Calculated properties

Task: estimate the Boltzmann equation in PET-MAD, on a structure that the potential relaxed and DFT didn't result for disodium oxide (Na2O) (space group Fm-3m, no. 225) (temperature: 300).
Answer: coherence fraction κ_C/κ_L at 300 K (MLIP, BTE) 3.69 %, proportion of heat-carrying phonon scattering due to 4-phonon interactions at 300 K (Peierls-Boltzmann equation, machine-learning force field) 13.5 %, κ-weighted median phonon MFP (MLIP, BTE, 300 K) 17.8 nm, aa component of the lattice thermal conductivity tensor at 300 K (phonon Boltzmann equation, ML interatomic potential) 9.58 W/mK, b-axis lattice thermal conductivity at 300 K (machine-learned interatomic potential, phonon BTE) 9.58 W/mK and c-axis phonon thermal conductivity κ_ph at T = 300 K (Boltzmann transport equation, MLFF) 9.58 W/mK

Q: What does Boltzmann equation in PET-MAD, on a structure that the potential relaxed and DFT didn't give for TlMgBO3 (space group P213) (temperature: 300)?
A: The coherence fraction κ_C/κ_L at 300 K (MLIP, BTE) is 28.35 %, the proportion of heat-carrying phonon scattering due to 4-phonon interactions at 300 K (Peierls-Boltzmann equation, machine-learning force field) is 15.2 %, the κ-weighted median phonon MFP (MLIP, BTE, 300 K) is 20.7 nm, the aa component of the lattice thermal conductivity tensor at 300 K (phonon Boltzmann equation, ML interatomic potential) is 1.24 W/mK, the b-axis lattice thermal conductivity at 300 K (machine-learned interatomic potential, phonon BTE) is 1.24 W/mK and the c-axis phonon thermal conductivity κ_ph at T = 300 K (Boltzmann transport equation, MLFF) is 1.24 W/mK.

Task: estimate the Boltzmann equation in PET-MAD, on a structure that the potential relaxed and DFT didn't result for Li2CuO2 (space group Immm) (temperature: 300).
Answer: coherence fraction κ_C/κ_L at 300 K (MLIP, BTE) 2.37 %, proportion of heat-carrying phonon scattering due to 4-phonon interactions at 300 K (Peierls-Boltzmann equation, machine-learning force field) 6.8 %, κ-weighted median phonon MFP (MLIP, BTE, 300 K) 23.5 nm, aa component of the lattice thermal conductivity tensor at 300 K (phonon Boltzmann equation, ML interatomic potential) 11.64 W/mK, b-axis lattice thermal conductivity at 300 K (machine-learned interatomic potential, phonon BTE) 19.85 W/mK and c-axis phonon thermal conductivity κ_ph at T = 300 K (Boltzmann transport equation, MLFF) 13.04 W/mK

Task: estimate the Boltzmann equation in PET-MAD, on a structure that the potential relaxed and DFT didn't result for Ba2LaPN4 (space group P21/m) (temperature: 300).
Answer: coherence fraction κ_C/κ_L at 300 K (MLIP, BTE) 6.16 %, proportion of heat-carrying phonon scattering due to 4-phonon interactions at 300 K (Peierls-Boltzmann equation, machine-learning force field) 4.3 %, κ-weighted median phonon MFP (MLIP, BTE, 300 K) 18.2 nm, aa component of the lattice thermal conductivity tensor at 300 K (phonon Boltzmann equation, ML interatomic potential) 1.96 W/mK, b-axis lattice thermal conductivity at 300 K (machine-learned interatomic potential, phonon BTE) 3.34 W/mK and c-axis phonon thermal conductivity κ_ph at T = 300 K (Boltzmann transport equation, MLFF) 1.54 W/mK